Computed values

formula	space group	theory	remark	result
NbV₂Si	Cmcm, No. 63	r2SCAN	-	hull distance 97 meV atom⁻¹; cohesive energy (E_coh) 5.55 eV/atom; density of states at the Fermi level 0.57 per eV per atom; band-structure Sommerfeld coefficient γ_band 5.36 mJ/(mol K²); density ρ 6.34 g/cm^3
TaCo3Zn2	Cmmm	r2SCAN	-	hull distance 43 meV atom⁻¹; cohesive energy (E_coh) 4.30 eV/atom; density of states at the Fermi level 0.30 per eV per atom; band-structure Sommerfeld coefficient γ_band 4.26 mJ/(mol K²); density ρ 10.78 g/cm^3; formation energy with SOC -0.123 eV/atom
amorphous Al79Ti21 oxide	-	r2SCAN+rVV10	a learned potential made the glass	phonon entropy at 300 K 1.65 k_B per atom; energy of zero-point motion 87.7 meV atom⁻¹
FeAu₃	P4/mmm, No. 123	r2SCAN	-	hull distance 38 meV atom⁻¹; cohesive energy (E_coh) 3.70 eV/atom; density of states at the Fermi level 0.47 per eV per atom; band-structure Sommerfeld coefficient γ_band 4.44 mJ/(mol K²); density ρ 16.39 g/cm^3; formation energy with SOC 0.028 eV/atom